Computed values

crystal & symmetry & case & method & vacuum work function [eV] \\
\hline
Li3YMg4 & Im-3m & (110) surface & DFT (r2SCAN) & 3.12 \\